Computed values

## SnMgAsP in I2<sub>1</sub>2<sub>1</sub>2<sub>1</sub>, orthorhombic
r2SCAN+rVV10 results
electron effective mass m<sub>e</sub>* along the c direction: 0.14 m_e
effective mass of electrons along the crystallographic a axis: 0.14 m_e
b-axis electron effective mass: 0.14 m_e

## NaBrO4·H2O in C2/c
DFT (r2SCAN) results
b-axis electron effective mass: 0.74 m_e
m<sub>e</sub>* at 7° from c: 0.91 m_e
effective electron mass at 7° to the a* axis: 1.0 m_e

## ZnAg<sub>2</sub>F<sub>5</sub> in Cc, monoclinic
DFT (r2SCAN) results
b-axis electron effective mass: 5.0 m_e
m<sub>e</sub>* at 9° from c: 12 m_e
effective electron mass at 9° to the a* axis: 27 m_e

## GaV2O6 in Cm
r2SCAN+U results
b-axis electron effective mass: 1.2 m_e
m<sub>e</sub>* at 2° from c: 6.2 m_e

## C6H16Br4N2Pb in P21/c
r2SCAN+rVV10 results
b-axis electron effective mass: 0.33 m_e
electron effective mass m<sub>e</sub>* along the c direction: 0.36 m_e

## FeZrI6 in P-31m
r2SCAN+U+rVV10 results
m<sub>e</sub>* (∥ ab): 1.9 m_e
electron effective mass m<sub>e</sub>* along the c direction: 15 m_e

## TmSI in Pmmn
r2SCAN+rVV10 results
effective mass of electrons along the crystallographic a axis: 0.42 m_e
b-axis electron effective mass: 1.2 m_e
electron effective mass m<sub>e</sub>* along the c direction: 1.9 m_e

## AmBa<sub>2</sub>B<sub>6</sub>O<sub>12</sub> in R-3, rhombohedral
DFT (r2SCAN) results
m<sub>e</sub>* (∥ ab): 0.62 m_e
electron effective mass m<sub>e</sub>* along the c direction: 0.44 m_e

## NbFeCa<sub>2</sub>O<sub>6</sub> in P2<sub>1</sub>/c, monoclinic
r2SCAN+U results
b-axis electron effective mass: 2.2 m_e
effective electron mass at 21° to the a* axis: 3.3 m_e
effective mass of electrons in the [10−1] direction: 19 m_e

## Ru<sub>2</sub>CoBa<sub>3</sub>O<sub>9</sub> in P-3m1, trigonal
r2SCAN+U results
m<sub>e</sub>* (∥ ab): 8.5 m_e

## SnMg<sub>4</sub>Si in P4/mmm, tetragonal
DFT (r2SCAN) results
m<sub>e</sub>* (∥ ab): 0.34 m_e
electron effective mass m<sub>e</sub>* along the c direction: 0.23 m_e
measured: Mg2Si0.5Sn0.5 (alloy, Fm-3m): electron mass 0.9 m_e (1.9e+20 carriers per cm³, density-of-states, from Sommerfeld coefficient, Sb-doped (y = 0.01), low-temperature heat capacity)

## WIn<sub>2</sub>O<sub>6</sub> in P2/c, monoclinic
DFT (r2SCAN) results
effective electron mass at 12° to the [10−1] direction: 1.0 m_e
effective electron mass at 14° to the [101] direction: 1.9 m_e
b-axis electron effective mass: 5.7 m_e